Calculated properties

LDA predicts that TaS (P$\bar{6}$m2, no. 187) has a D(E) averaged from about 0.2 eV below to about 0.2 eV above E$_{F}$ of 0.572 states/eV per atom and an avg. Fermi velocity v$_{F}$ of 6.645 10⁵ m/s. r2SCAN gives the (101) surface of Sc3Ru2Ga (P4/mmm) (12.2 Å film) a D(E) averaged from about 0.2 eV below to about 0.2 eV above E$_{F}$ of 0.549 states/eV per atom. rVV10 gives TaSe2 (R-3m) a D(E) averaged from about 0.2 eV below to about 0.2 eV above E$_{F}$ of 0.570 states/eV per atom, a G$_{Hill}$ of 22.98 GPa, a Hill Young's modulus E$_{H}$ of 58.33 GPa, a second-order elastic constant C$_{11}$ of 122.4 GPa, a second-order elastic constant C$_{12}$ of 23.92 GPa and a second-order elastic constant C$_{13}$ of 15.48 GPa. PBEsol predicts that Ba2Sc2P2N (I4/mmm) has a D(E) averaged from about 0.2 eV below to about 0.2 eV above E$_{F}$ of 0.488 states/eV per atom, a G$_{Hill}$ of 21.75 GPa, a Hill Young's modulus E$_{H}$ of 51.08 GPa, a second-order elastic constant C$_{11}$ of 148.7 GPa, a second-order elastic constant C$_{12}$ of 37.06 GPa and a second-order elastic constant C$_{13}$ of 9.26 GPa. r2SCAN predicts that In$_{5}$NSb$_{4}$ (Cmmm, no. 65) has a D(E) averaged from about 0.2 eV below to about 0.2 eV above E$_{F}$ of 0.436 states/eV per atom. vdW-DF2 predicts that CrRuBr$_{6}$ (C2/m, no. 12) has a D(E) averaged from about 0.2 eV below to about 0.2 eV above E$_{F}$ of 0.578 states/eV per atom, a spin polarization near the Fermi level of -46.70 % and a max. atomic spin moment m$_{s}$ of 3.056 Bohr magnetons. r2SCAN predicts that Fe2PtAl3 (P4/mmm) (-2% uniaxial strain along [100]) has a D(E) averaged from about 0.2 eV below to about 0.2 eV above E$_{F}$ of 0.517 states/eV per atom, a spin polarization near the Fermi level of -50.98 %, a max. atomic spin moment m$_{s}$ of 0.330 Bohr magnetons, a strain energy E$_{s}$ of 0.209 meV/atom and a tension-positive uniaxial stress of -2.342 GPa. r2SCAN+D3(BJ) predicts that Sn$_{3}$Si$_{6}$C (Imm2, no. 44) (+1% (001) biaxial strain) (remark: doubtful: the k-mesh, or the interpolation on it, may be too coarse) has a D(E) averaged from about 0.2 eV below to about 0.2 eV above E$_{F}$ of 0.133 states/eV per atom. PBEsol+SOC predicts that MgTaI4 (R-3m) has a D(E) averaged from about 0.2 eV below to about 0.2 eV above E$_{F}$ of 0.407 states/eV per atom. AM05 gives the (100) Rh$_{2}$Pt surface (Pnma, no. 62) (thickness t = 8.1 Å) a D(E) averaged from about 0.2 eV below to about 0.2 eV above E$_{F}$ of 1.992 states/eV per atom. LDA predicts that NbSnPtS$_{6}$ (P3m1, no. 156) has a D(E) averaged from about 0.2 eV below to about 0.2 eV above E$_{F}$ of 0.270 states/eV per atom. HSE06 gives Sc$_{3}$Sn (P6$_{3}$/mmc, no. 194) (constrained to the Ti$_{3}$Sn lattice) a D(E) averaged from about 0.2 eV below to about 0.2 eV above E$_{F}$ of 1.132 states/eV per atom. MS-PBEl predicts that AuNiSn (P$\bar{6}$2m, no. 189) has a D(E) averaged from about 0.2 eV below to about 0.2 eV above E$_{F}$ of 0.563 states/eV per atom. r2SCAN predicts that an ultrathin sheet of FeNb$_{2}$S$_{6}$ (C2/m, no. 12) (2L) has a D(E) averaged from about 0.2 eV below to about 0.2 eV above E$_{F}$ of 0.182 states/eV per atom, a spin polarization near the Fermi level of -14.00 % and a max. atomic spin moment m$_{s}$ of 2.524 Bohr magnetons. r2SCAN gives Ti2RhC (P63/mmc) a D(E) averaged from about 0.2 eV below to about 0.2 eV above E$_{F}$ of 0.468 states/eV per atom. PBEsol predicts that the (110) AuAg$_{4}$Sn surface (Amm2, no. 38) (thickness t = 7.7 Å) (remark: doubtful: the cells may differ in a second way, such as a distortion that only some of them made, so their differences needn't come from the stated change) has a D(E) averaged from about 0.2 eV below to about 0.2 eV above E$_{F}$ of 0.326 states/eV per atom. LDA gives TaSnS2Se2 (P-3m1) a D(E) averaged from about 0.2 eV below to about 0.2 eV above E$_{F}$ of 0.396 states/eV per atom. PBEsol gives the (110) Y$_{5}$Ir$_{4}$In surface (P4/mmm, no. 123) (thickness t = 4.7 Å) (remark: doubtful) a D(E) averaged from about 0.2 eV below to about 0.2 eV above E$_{F}$ of 0.611 states/eV per atom. HSEsol predicts that NbWRuC$_{3}$ (Cm, no. 8) has a D(E) averaged from about 0.2 eV below to about 0.2 eV above E$_{F}$ of 0.193 states/eV per atom. r2SCAN+SOC gives BaAl$_{2}$Sn$_{3}$ (P6/mmm, no. 191) (constrained to the BaGa$_{2}$Sn$_{3}$ lattice) (remark: doubtful) a D(E) averaged from about 0.2 eV below to about 0.2 eV above E$_{F}$ of 0.443 states/eV per atom. LDA predicts that the (010) surface of La2PtPd2 (Immm) (13.3 Å film) has a D(E) averaged from about 0.2 eV below to about 0.2 eV above E$_{F}$ of 0.754 states/eV per atom. rSCAN predicts that RhPtNi2Ge2 (P4mm) has a D(E) averaged from about 0.2 eV below to about 0.2 eV above E$_{F}$ of 0.418 states/eV per atom. PBEsol gives Pt2NiCuAl2 (R3m) a D(E) averaged from about 0.2 eV below to about 0.2 eV above E$_{F}$ of 0.519 states/eV per atom, a G$_{Hill}$ of 5.57 GPa, a Hill Young's modulus E$_{H}$ of 16.50 GPa, a second-order elastic constant C$_{11}$ of 153.6 GPa, a second-order elastic constant C$_{12}$ of 146.8 GPa and a second-order elastic constant C$_{13}$ of 140.0 GPa. HISS predicts that Ba$_{4}$MgZn (P4/mmm, no. 123) has a D(E) averaged from about 0.2 eV below to about 0.2 eV above E$_{F}$ of 0.946 states/eV per atom, a G$_{Hill}$ of 9.54 GPa, a Hill Young's modulus E$_{H}$ of 23.04 GPa, a second-order elastic constant C$_{11}$ of 29.46 GPa, a second-order elastic constant C$_{12}$ of 4.40 GPa and a second-order elastic constant C$_{13}$ of 7.39 GPa.